AgPF6 (Fm-3m) by optB88-vdW -> cell volume V 554.5 Å³, number of atoms in the cell 32
Ba4ZrO6 (R-3c) by SevenNet-0 (machine-learned potential) -> cell volume V (hexagonal axes, 66 atoms) 1265 Å³, volume per atom 19.16 Å³
In6WO12 (R-3) by r²SCAN -> cell volume V (hexagonal axes, 57 atoms) 702.2 Å³
ScZr3N5 (P63/mmc) by r²SCAN -> cell volume V (18 atoms) 258.7 Å³, volume per atom 14.37 Å³
Sr5Sb3O (I4/mcm) by r2SCAN+rVV10 -> cell volume V (36 atoms) 1140 Å³
Sr2RhO4 (I4/mmm) by CHGNet 0.3.0 (machine-learned potential) -> cell volume V 198.5 Å³, number of atoms in the cell 14
InGa5P3As3 (P3m1) by r²SCAN -> cell volume V 268.4 Å³, number of atoms in the cell 12
TlCuSe (P6_3/mmc) by HSE06 -> cell volume V (Z = 2) 145.9 Å³
ordered Mg0.25Hg0.75S0.25Te0.75 (Amm2) by HSE06 -> cell volume V 518.5 Å³, number of atoms in the cell 16
Li4FeN2 (Immm) by HSE06 (remark: doubtful: this method may have relaxed the cell to another structure than the given one) -> cell volume V 177.7 Å³, number of atoms in the cell 14
MgBeGe2P4 (I-4) by HSE06 -> cell volume V (Z = 2) 313.6 Å³
RbZnCl3 (Cmc2_1) by r2SCAN+rVV10 -> cell volume V (20 atoms) 547.8 Å³, volume per atom 27.39 Å³
WC-type ZrTe by SCAN -> cell volume V 47.91 Å³, number of atoms in the cell 2
ordered MgS0.75Te0.125Se0.125 (I-42m) by r2SCAN+rVV10 -> cell volume V 768.7 Å³, number of atoms in the cell 32, volume per atom 24.02 Å³
CaZnSbH (R-3m) by HSE06 -> cell volume V (hexagonal axes, 24 atoms) 509.0 Å³
AgZrZn2 (Amm2) by r²SCAN -> cell volume V (Z = 2) 136.1 Å³
Sr2SnS4 (Ama2) by r2SCAN+SOC -> cell volume V (28 atoms) 765.1 Å³
ferroelectric LiTaO3 by PBEsol -> cell volume V (hexagonal axes, 30 atoms) 318.9 Å³
InHI (Immm) by WC -> cell volume V (Z = 4) 341.5 Å³
Cs2Cr2Al2O7 (Imm2) by PBE+U -> cell volume V (26 atoms) 505.7 Å³
WTaAl2 (P4/mmm) by PBEsol -> cell volume V (4 atoms) 62.90 Å³
Be2Al6O11 (P2_1) by r²SCAN -> cell volume V (304 atoms) 2514 Å³
KInTe2 (I4/mcm) by HSE06 -> cell volume V 567.0 Å³, number of atoms in the cell 16
SiGe (P3m1) by GFN1-xTB (tight binding) -> cell volume V 138.6 Å³, number of formula units Z 3
PbOF (P-4m2) by r²SCAN -> cell volume V (Z = 2) 89.94 Å³, volume per atom 14.99 Å³
Sr3AlAs3 (Cmce) by PBE -> cell volume V (Z = 8) 1639 Å³
SbOBr (P4/nmm) by HSE06+D3(BJ) -> cell volume V (Z = 2) 113.2 Å³
KInS2 (R-3m) by r2SCAN+rVV10 -> cell volume V (hexagonal axes, 12 atoms) 283.3 Å³
CaLaAgGa (F-43m) by mBEEF -> cell volume V (Z = 4) 419.2 Å³
AgNiF6 (P-1) by r2SCAN+U -> cell volume V (8 atoms) 96.72 Å³
L12 YPt3 (Pm-3m) by r²SCAN -> cell volume V 68.96 Å³, number of atoms in the cell 4
MgMn2Ni3Si3 (Pnma) by r²SCAN -> cell volume V 456.1 Å³, number of formula units Z 4